Calculated properties

HSEsol run on PdAu5Ag4 in Cmmm finished: unit-cell volume (20 atoms) = 331.6 Å³
DFT (PBE) run on Sn in P4_32_12 finished: unit-cell volume = 380.6 Å³, number of atoms in the cell = 12
DFT (PBE) run on příbramite (CuSbSe2) in Pnma finished: unit-cell volume = 393.2 Å³, number of formula units Z = 4
PBE+SOC run on rhombohedral Sb in R-3m finished: unit-cell volume (hexagonal axes) = 192.9 Å³, number of atoms in the cell = 6
DFT (r2SCAN) run on PbTaF7 in P-1 finished: unit-cell volume = 256.3 Å³, number of formula units Z = 2
GFN1-xTB (tight binding) run on Si8Ge7C in Pm finished: unit-cell volume (16 atoms) = 345.6 Å³
r2SCAN+U run on NaGaV2Cl6 in P312 finished: unit-cell volume = 238.6 Å³, number of atoms in the cell = 10
DFT (r2SCAN) run on Cd3Zn5Te8 in R3m finished: unit-cell volume (hexagonal axes) = 1488 Å³, number of formula units Z = 3
DFT (PBE) run on NiCu3TlAs10 in R3m finished: unit-cell volume (hexagonal axes) = 1029 Å³, number of atoms in the cell = 45, volume per atom = 22.86 Å³
r2SCAN+rVV10 run on SnO2 in P2_1/c finished: unit-cell volume = 213.1 Å³, number of atoms in the cell = 18
DFT (r2SCAN) run on Li7NbO6 in R3 finished: unit-cell volume (hexagonal axes) = 382.8 Å³, number of atoms in the cell = 42
DFT (r2SCAN) run on ordered Sc0.5Al0.5N in P4/mmm finished: unit-cell volume = 40.14 Å³, number of atoms in the cell = 4
MS-B86bl run on Cu4Ag4Ge in I4/mmm finished: unit-cell volume (18 atoms) = 263.0 Å³
r2SCAN+U run on KFePtO4 in P-1 finished: unit-cell volume (14 atoms) = 203.4 Å³
vdW-DF-cx run on rock-salt LaTe in Fm-3m finished: unit-cell volume (8 atoms) = 262.9 Å³
DFT (PBE) run on K2FCl in Pma2 finished: unit-cell volume = 225.5 Å³, number of formula units Z = 2, volume per atom = 28.18 Å³
r2SCAN+rVV10 run on Cs4H2BrCl in P2/m finished: unit-cell volume (8 atoms) = 301.2 Å³, volume per atom = 37.65 Å³
DFT (r2SCAN) run on Ag16In8B8SeS31 in P1 finished: unit-cell volume = 1300 Å³, number of formula units Z = 1
DFT (PBEsol) run on CrSi in P213 finished: unit-cell volume (Z = 4) = 94.08 Å³, volume per atom = 11.76 Å³
DFT (PBE) run on CsO in Immm finished: unit-cell volume (8 atoms) = 221.0 Å³
SevenNet-l3i5 (machine-learned potential) run on SmIn2O4Cl in P4/mmm finished: unit-cell volume = 134.5 Å³, number of formula units Z = 1, volume per atom = 16.81 Å³
DFT (r2SCAN) run on CoV2RuO6 in R3 (remark: doubtful) finished: unit-cell volume (hexagonal axes, Z = 3) = 298.2 Å³
DFT (r2SCAN) run on SrSnS2 in P2_1/m finished: unit-cell volume (8 atoms) = 214.1 Å³
r2SCAN+rVV10 run on 2H-WTe2 in P6_3/mmc finished: unit-cell volume (6 atoms) = 155.0 Å³
DFT (r2SCAN) run on MgCd2HgSe4 in I-42m finished: unit-cell volume = 453.3 Å³, number of formula units Z = 2
r2SCAN0 run on RbAlF4 in P4/mbm finished: unit-cell volume = 161.4 Å³, number of atoms in the cell = 12, volume per atom = 13.45 Å³
rVV10 run on GeSnS2Se2 in Pm finished: unit-cell volume = 142.1 Å³, number of formula units Z = 1, volume per atom = 23.68 Å³
DFT (r2SCAN) run on Zn2N in R-3m finished: unit-cell volume (hexagonal axes) = 453.6 Å³, number of atoms in the cell = 36
DFT (PBE) run on K4CrPtF12 in R-3m finished: unit-cell volume (hexagonal axes, 54 atoms) = 911.8 Å³
DFT (r2SCAN) run on MnTh2N3 in Immm finished: unit-cell volume (Z = 2) = 173.2 Å³
MACE-MPA-0 (machine-learned potential) run on Au4Cu3Li in I4/mmm finished: unit-cell volume = 242.2 Å³, number of atoms in the cell = 16, volume per atom = 15.14 Å³
DFT (PBEsol) run on Pd2CuIn in Fm-3m finished: unit-cell volume = 240.1 Å³, number of formula units Z = 4